DFT results

With r2SCAN meta-GGA, we obtain for Zr6C5 (C2/m) a ρλ product along the least favorable axis of 30.6 ×10⁻¹⁶ Ω m².
Calculations on tetragonal Ru2AlAs (No. 123) with r2SCAN meta-GGA yield a ρλ product along the least favorable axis of 13.9 ×10⁻¹⁶ Ω m².
With r2SCAN meta-GGA, we obtain for gamma-Nb4N3 (I4/mmm) a ρλ product along the least favorable axis of 14.6 ×10⁻¹⁶ Ω m².
With r2SCAN meta-GGA, we obtain for IrIn (C2/m) a ρλ product along the least favorable axis of 42.6 ×10⁻¹⁶ Ω m².
With r2SCAN meta-GGA, we obtain for Ti3PdAl2 (Cmmm) a ρλ product along the least favorable axis of 28.4 ×10⁻¹⁶ Ω m².
Calculations on orthorhombic CuAu14Sb (No. 38) with r2SCAN meta-GGA yield a ρλ product along the least favorable axis of 14.4 ×10⁻¹⁶ Ω m².
With r2SCAN meta-GGA, we obtain for monoclinic Mo6Fe3RhN2 (No. 4) a ρλ product along the least favorable axis of 30.5 ×10⁻¹⁶ Ω m² and a degree of spin polarization of the current of 14 %.
Calculations on monoclinic In3Ga2Bi2 (No. 12) with r²SCAN+rVV10 yield a ρλ product along the least favorable axis of 17.8 ×10⁻¹⁶ Ω m².
Calculations on tetragonal Y4Ru3In (No. 123) with r2SCAN meta-GGA yield a ρλ product along the least favorable axis of 15.7 ×10⁻¹⁶ Ω m².
With r2SCAN meta-GGA, we obtain for Cu4TeSe5 (Pmmn) a ρλ product along the least favorable axis of 20.7 ×10⁻¹⁶ Ω m².
Calculations on monoclinic Mg2Zn3Ga2 (No. 12) with r2SCAN meta-GGA yield a ρλ product along the least favorable axis of 22.0 ×10⁻¹⁶ Ω m².
With r2SCAN meta-GGA, we obtain for orthorhombic MgTa5Ir6 (No. 71) a ρλ product along the least favorable axis of 103 ×10⁻¹⁶ Ω m².
Calculations on tetragonal ScPt5B (No. 123) with r2SCAN meta-GGA yield a ρλ product along the least favorable axis of 12.9 ×10⁻¹⁶ Ω m².
With r2SCAN meta-GGA, we obtain for Ca3Cu8Ag (R3m) a ρλ product along the least favorable axis of 16.1 ×10⁻¹⁶ Ω m².
Calculations on monoclinic NaSr2TeO6 (No. 14) with r2SCAN meta-GGA yield a ρλ product along the least favorable axis of 281 ×10⁻¹⁶ Ω m² and a degree of spin polarization of the current of -100 %.
Calculations on rhombohedral Th3Pd4 (No. 148) with r2SCAN meta-GGA yield a ρλ product along the least favorable axis of 27.6 ×10⁻¹⁶ Ω m².